Formula & Space group & System & Method & Remark & Result \\
\hline
Bi2WO6 & Aea2 & V_Bi center, at the chemical potential limit most favorable to the defect & r2SCAN with HSE06 band edges & By its imaginary polar vibration the perfect crystal would distort at 0 K, and these numbers are for the undistorted form & formation energy ΔEf with the Fermi level at the center of the bandgap 3.14 eV \\
C8H18N4O5 & C2 & - & r2SCAN+rVV10 & - & calculated band gap 4.0 eV \\
LiFeAlH6 & P63 & - & r²SCAN & - & mh* (ab plane) 6.8 mₑ; c-axis hole mass mh,c 8.5 mₑ \\
Zn2P2Se6 & R-3 & - & r2SCAN+rVV10 & - & 298 K rms displacement ⟨u_c²⟩^(1/2) of zinc atoms 0.192 Å; rms vibrational amplitude of zinc in a direction perpendicular to c at 298 K 0.132 Å; 298 K rms displacement ⟨u_c²⟩^(1/2) of phosphorus atoms 0.137 Å; rms vibrational amplitude of phosphorus in a direction perpendicular to c at 298 K 0.086 Å; 298 K rms displacement ⟨u_c²⟩^(1/2) of selenium atoms 0.146 Å; rms vibrational amplitude of selenium in a direction perpendicular to c at 298 K 0.103 Å \\
ScHf2Zr4Ti & P4/mmm & - & r²SCAN & - & atomic volume 22 A^3/atom \\
CdIrF6 & R-3 & - & r²SCAN & - & electron effective mass m* 19.00 mₑ \\
HfTi2S & Cmcm & - & r²SCAN & - & density of states at the Fermi level with spin-orbit coupling 0.60 per eV per atom; E_coh with spin-orbit coupling 5.49 eV per atom \\
Mg2WO5 & Cmcm & - & r²SCAN & - & atomic volume 12 A^3/atom \\